Simulation summary

Calculations on CuGe2Sn3O6 (P4mm) with DFT (LDA) yield a unit cell volume of 177.8 Å³ and a number of atoms in the cell of 12.
With r2SCAN+rVV10, we obtain for C19H12N2O2S (P-1) a unit cell volume (72 atoms) of 715.7 Å³.
Calculations on Y3Ni6Zn5 intermetallic (Immm) with DFT-r2SCAN yield a unit cell volume (28 atoms) of 434.0 Å³.
With r2SCAN+rVV10, we obtain for Mg2ZnS3 (Cmc21) a unit cell volume (Z = 4) of 514.6 Å³.
Calculations on YGa4AlAs6 (yttrium gallium aluminum arsenide) (P3m1) with MACE-MPA-0 (machine-learned potential) yield a unit cell volume of 302.3 Å³, a number of formula units Z of 1 and a volume per atom of 25.20 Å³.
Calculations on In2SnTeO8 (Cmmm) with rev-vdW-DF2 yield a unit cell volume of 304.5 Å³ and a number of atoms in the cell of 24.
Calculations on Mn2SnO4 (manganese tin oxide) (Imma) with r2SCAN+U yield a unit cell volume (28 atoms) of 352.8 Å³ and a volume per atom of 12.60 Å³.
With DFT-r2SCAN, we obtain for Ba5Sb2O2 (Amm2) a unit cell volume of 603.5 Å³ and a number of formula units Z of 2.
Calculations on In (R-3m) with DFT-PBEsol yield a unit cell volume (hexagonal axes, 3 atoms) of 78.05 Å³.
With DFT-r2SCAN, we obtain for SbNbO4 (Cmmm) a unit cell volume (12 atoms) of 160.7 Å³ and a volume per atom of 13.39 Å³.
With DFT-r2SCAN, we obtain for ordered Sr0.5Ca0.5Ge2 (F-43m) a unit cell volume (24 atoms) of 557.8 Å³.
Calculations on Ba4Zr4Te3Se9 (Pm) with r2SCAN+D3 yield a unit cell volume of 583.8 Å³ and a number of formula units Z of 1.
With r2SCAN+rVV10, we obtain for Fr4K2BiSb (francium potassium bismuth antimonide) (P-6m2) a unit cell volume of 420.1 Å³ and a number of atoms in the cell of 8.
Calculations on YMn2Sn2 (I4/mmm) with MACE-MPA-0 (machine-learned potential) (remark: not the ground state) yield a unit cell volume (10 atoms) of 214.1 Å³ and a volume per atom of 21.41 Å³.
Calculations on Cs2ThI4Br2 (C2/m) with DFT-PBEsol yield a unit cell volume of 791.3 Å³ and a number of atoms in the cell of 18.
Calculations on NbRhSb (F-43m) with optPBE-vdW yield a unit cell volume (Z = 4) of 242.4 Å³.
With r2SCAN+D4, we obtain for N2S3Cl2 (P1) a unit cell volume of 164.3 Å³ and a number of atoms in the cell of 7.
With DFT-PBEsol, we obtain for Mg3Y3RhAgAu (P-6) a unit cell volume of 195.4 Å³, a number of formula units Z of 1 and a volume per atom of 21.71 Å³.
Calculations on Sr3LaCrTc3O12 (P1) with r2SCAN+U yield a unit cell volume (Z = 1) of 244.8 Å³.
With DFT-r2SCAN, we obtain for Li5PTe (P4/mmm) a unit cell volume (7 atoms) of 119.5 Å³ and a volume per atom of 17.08 Å³.
Calculations on MgHg3S2Te2 (Pm) with SevenNet-l3i5 (machine-learned potential) yield a unit cell volume of 247.2 Å³ and a number of formula units Z of 1.
Calculations on cubic GaP with DFT-PBEsol yield a unit cell volume of 160.9 Å³ and a number of formula units Z of 4.
With MACE-MPA-0 (machine-learned potential), we obtain for Cu2SiS4 (I-42m) (remark: doubtful: it relaxed to a cell whose proportions differ from the given one's by over 8%) a unit cell volume of 275.6 Å³, a number of atoms in the cell of 14 and a volume per atom of 19.69 Å³.
Calculations on Lu5Si3 (P63/mcm) with DFT-PBE yield a unit cell volume (Z = 2) of 359.2 Å³.